DFT results

[r²SCAN] Hf4NbAl3 (P4/mmm): spectral reflectance R(λ) at 450 nm = 58 %, spectral reflectance R(λ) at 550 nm = 59 %, spectral reflectance R(λ) at 633 nm = 59 %, spectral reflectance R(λ) at 650 nm = 59 %
[PBEsol] Na2Ta2Se3S (P3m1): Debye temperature from elastic wave velocities = 312.0 K